First-principles data

r²SCAN predicts that Y₆IrZn₅ in Cmmm has an absorption of a small sphere in water (400 to 700 nm) of 17 μm²/μm³ and an absorption of a small sphere in water (700 to 1350 nm) of 7.2 μm²/μm³.
r²SCAN gives PbZrO₃ in R3̄ a mean electronic relative permittivity of 4.536, a long-wavelength refractive index (mean over directions) of 2.130 and a birefringence (extraordinary less ordinary index) of -0.142. In the lab, PbZrO3 (Pbam) shows an electronic permittivity of 4.8 and a refractive index of 2.16 (at 589 nm, least principal value).
r²SCAN+rVV10 predicts that CsBiBeCl₆ in P3 has an electron mass (in the ab plane) of 2.4 m_e and an electron mass (along c) of 2.1 m_e.
r²SCAN+rVV10 with HSE06 band edges predicts that V_S in CdZn₄Te₄S in Imm2 has a zero phonon line (hole capture at charge -1) of 1.57 eV, a relaxation energy (hole capture at charge -1) of 0.50 eV, a mean phonon energy (hole capture at charge -1) of 12 meV, a lower bound on the Huang Rhys factor (hole capture at charge -1) of 43.3, a classical barrier to nonradiative capture (hole capture at charge -1) of 0.58 eV and an emission peak if radiative (hole capture at charge -1) of 1.07 eV.
optB88-vdW gives In₂ZrF₆ in P3̄m1 (under biaxial strain of -2.4% in the (0001) plane) a lowest optical phonon at the zone centre (negative if imaginary) of 49.29 cm⁻¹.
r²SCAN+rVV10 predicts that Na₂Ag₂HgCl₆ in C2/m has an energy above hull of 19 meV/atom, a cohesive energy of 2.80 eV/atom, a density of 4.45 g/cm³ and a formation energy with spin-orbit coupling of -1.232 eV/atom.
r²SCAN+rVV10 predicts that YBiTe₃ in P2₁/m (absolute temperature 300 K) has a lattice thermal conductivity of 1.4 W/(m K), an isotopically pure lattice thermal conductivity of 1.4 W/(m K), a lattice thermal conductivity in 100 nm grains of 0.91 W/(m K), a lattice thermal diffusivity of 1.2 mm²/s, an isochoric heat capacity of 1.13 MJ/(m³ K) and a heat capacity weighted anharmonic linewidth percent of frequency of 2.1.
PBEsol predicts that Cu₂CdSnSSe₃ in Cm (+3% uniaxial strain parallel to [010]) has a lowest optical phonon at the zone centre (negative if imaginary) of 48.16 cm⁻¹.
HSE06 gives AlHf₂Ti in P4/mmm a lowest optical phonon at the zone centre (negative if imaginary) of 93.02 cm⁻¹.
r²SCAN+rVV10 gives SrCaAuAs in F4̄3m (absolute temperature 300 K) a frequency below which heat is carried in 100 nm grains (50%) of 96 cm-1 and a frequency below which heat is carried in 100 nm grains (90%) of 162 cm-1.
r²SCAN gives 4H-SiC (remark: signs depend on the cell's orientation) a piezoelectric strain coefficient (d15) of 0.1 pC/N, a piezoelectric strain coefficient (d31) of -0.1 pC/N and a piezoelectric strain coefficient (d33) of 0.2 pC/N.
HSE06 gives a (001)-oriented surface of BaSnF₆ in Fm3̄m (slab thickness = 9.1 Å) a calculated band gap of 7.73 eV.
r²SCAN predicts that Zr2Pt2AlSb in I-42d has an electrons per atom (filled shells, Sb 5s) of 1.6, a band centre from the valence band top (filled shells, Sb 5s) of -9.93 eV, an electrons per atom (filled shells, Sb 5p) of 3.6 and a band centre from the valence band top (filled shells, Sb 5p) of -3.36 eV.
HSE06, of the electrons alone, at long wavelengths predicts that Zr3TiO8 in Ia-3 has a birefringence of 0.000 and a refractive index of 2.275.
SevenNet-l3i5 (machine-learned potential) gives Cu₂HgSnTe₄ in Aem2 a bulk modulus of 41 GPa.
r²SCANh gives BaTa₂O₆ in P3̄1m (remark: without LO-TO splitting) a highest zone-center phonon of 787 cm-1.
r²SCAN gives BaCa₂Cu in Cmcm a density of 3.08 g/cm³.
r²SCAN+rVV10 gives Pb₃MoO₆ in R3̄ a hole mass (harmonic mean over directions) of 0.519 m_e.
r²SCAN gives CeMg₂H₇ in P4₁2₁2 (absolute temperature 300 K) a lattice thermal conductivity (a) of 6.6 W/(m K), a lattice thermal conductivity (b) of 6.6 W/(m K) and a lattice thermal conductivity (c) of 5.2 W/(m K).
r²SCAN+rVV10 predicts that C₁₇H₁₃FO₂ in P1̄ has an elastic constant (C45) of 1.5 GPa, an elastic constant (C46) of 2.6 GPa and an elastic constant (C56) of 2.0 GPa.
r²SCAN+rVV10 with HSE06 band edges predicts that P6222 NbGe2(0001) on I-42m Cu2ZnSiTe4(001) (remark: this method failed a lab check: a barrier's change between two metals on one substrate) has an electron barrier of 0.231 eV and a hole barrier of 0.647 eV.
r²SCAN+U gives K₂CaCu₆O₂(AsO₄)₄ in C2 a quadrupole coupling size (Ca) of 3.44 MHz and a highest NQR line (Ca) of 0.735 MHz.
r²SCAN + SOC gives electron transport in KBiO₂ in C2/c a Seebeck coefficient at 900 K (doping 1e+18 per cm³) of -595 μV/K, a Seebeck coefficient at 900 K (doping 1e+19 per cm³) of -397 μV/K, a Seebeck coefficient at 900 K (doping 1e+20 per cm³) of -207 μV/K and a Seebeck coefficient at 900 K (doping 1e+21 per cm³) of -69 μV/K.
r²SCAN predicts that Y₂MnPt₃Al₄ in P4̄m2 has a largest spin moment within a sphere of 3.67 μB.
r²SCAN gives AcCoC₂ in Amm2 a states at the Fermi level per eV per atom of its element (Ac 6d) of 0.23, a states at the Fermi level per eV per atom of its element (Ac 5f) of 0.051, a states at the Fermi level per eV per atom of its element (Co 3d) of 0.65 and a states at the Fermi level per eV per atom of its element (C 2p) of 0.11.
r²SCAN+rVV10 gives LaYTeO₆ in P2/c a density of 6.15 g/cm³ and a cohesive energy of 5.93 eV/atom.
r²SCAN gives a (110)-oriented surface of γ-MnP₄ (P termination above P and MnP, from the bulk band edges) a surface ionization energy of 5.10 eV.
HSE06 gives C₆H₆CdN₈O₄ in C2/c a calculated least direct gap of 5.79 eV and a calculated band gap with spin-orbit coupling of 5.77 eV.
PBEsol+DMFT at 600 K with J = 1 eV and a fixed double counting predicts that D03-ordered Fe₃Al (j: 1.0, double counting: fixed, bands: pbesol, kelvin: 600) has a magnetic ions' share of the states at the poorer edge of the gap by DMFT, taken as 0 if there is no gap or a wide band sets it of 0.00 %.
r²SCAN predicts that MnFe₂B₄ in Immm has a shear modulus of 170 GPa, a Young's modulus of 411 GPa, a Poisson ratio of 0.21, a density of 6.28 g/cm³, a hydrostatic bulk modulus of 231 GPa and a universal anisotropy index of 0.18.
r²SCAN+rVV10 predicts that Pd_Pt in Rh₇Pt in Fm3̄m (1 in every 4 substituted) has a density of states within about 0.4 eV of the Fermi level of 1.344 states/eV per atom.
r²SCAN with HSE06's shift gives amorphous silicon-oxygen-hydrogen (71 at.% Si, 10 at.% O and 19 at.% H, 2.207 g/cc) (remark: a learned potential made the glass; this method failed a lab check: refractive index) a refractive index at 633 nm of 3.550.